With TPSS, we obtain for TiTaMnIr (F-43m) a density of states within about 0.2 eV of the Fermi energy of 1.052 states/eV per atom, an average Fermi velocity of 2.745 10⁵ m/s and a maximum atom-resolved spin moment of 0.008 μB.
Calculations on tetragonal SrHg2Ga2 (P4/nmm, tetragonal) (in the unit cell of SrAu2Ga2) with DFT (LDA) yield a density of states within about 0.2 eV of the Fermi energy of 0.365 states/eV per atom.
With DFT-PBEsol, we obtain for hexagonal Zr4N2TeSe (P-6m2, hexagonal) a density of states within about 0.2 eV of the Fermi energy of 0.422 states/eV per atom, a Hill shear modulus of 91.40 GPa, a modulus of elasticity (Hill average) of 230.3 GPa, an elastic stiffness c11 of 257.6 GPa, an elastic stiffness c12 of 87.19 GPa and an elastic stiffness c13 of 117.4 GPa.
With TM, we obtain for tetragonal VIr2Zn (P4/mmm, tetragonal) (pressurized to 4 GPa) a density of states within about 0.2 eV of the Fermi energy of 0.740 states/eV per atom and an average Fermi velocity of 5.019 10⁵ m/s.
Calculations on Mg4Pb (P-3m1) with PBEsol+D3 yield a density of states within about 0.2 eV of the Fermi energy of 0.368 states/eV per atom.
With vdW-DF-cx, we obtain for orthorhombic CoNiAgIr (Pmm2, orthorhombic) (uniaxial strain ε = -1% along [010]) a density of states within about 0.2 eV of the Fermi energy of 1.436 states/eV per atom, an average Fermi velocity of 1.955 10⁵ m/s, a spin polarization near E_F of -40.86 % and a maximum atom-resolved spin moment of 1.609 μB.
Calculations on tetragonal CdNbAu2 (P4/mmm, tetragonal) with DFT-PBEsol yield a density of states within about 0.2 eV of the Fermi energy of 0.605 states/eV per atom, an average Fermi velocity of 6.082 10⁵ m/s, a Hill shear modulus of 43.68 GPa, a modulus of elasticity (Hill average) of 119.3 GPa, an elastic stiffness c11 of 192.7 GPa and an elastic stiffness c12 of 117.7 GPa.
With r2SCAN+rVV10, we obtain for tetragonal La2BiAs (P4/mmm, tetragonal) (pressurized to 0.5 GPa) a density of states within about 0.2 eV of the Fermi energy of 0.066 states/eV per atom.
With rev-vdW-DF2, we obtain for orthorhombic Ag3CuPd2Sn2 (Amm2, orthorhombic) a density of states within about 0.2 eV of the Fermi energy of 0.359 states/eV per atom.
With WC, we obtain for orthorhombic Mo3Rh5 (Amm2, orthorhombic) (remark: doubtful: the average over energy may be far from the value at the Fermi level itself, and can even change the other way) a density of states within about 0.2 eV of the Fermi energy of 0.842 states/eV per atom.
Calculations on rhombohedral Pt4SiGe3 (R3m, rhombohedral) (in the unit cell of Sn4SiGe3) with DFT-r2SCAN (remark: doubtful: a control may not isolate what it is meant to, or may not be quite as described) yield a density of states within about 0.2 eV of the Fermi energy of 0.273 states/eV per atom.
With TASK, we obtain for NiTi martensite (uniaxially strained by +2% along [100], zero transverse strain) a density of states within about 0.2 eV of the Fermi energy of 0.487 states/eV per atom and an average Fermi velocity of 2.962 10⁵ m/s.